NaNbSeS (P63mc) by DFT (r2SCAN) → average atomic basin volume of sodium from Bader analysis 8.9 Å³, average atomic basin volume of niobium from Bader analysis 14.4 Å³, average atomic basin volume of selenium from Bader analysis 27.8 Å³, average atomic basin volume of sulfur from Bader analysis 25.4 Å³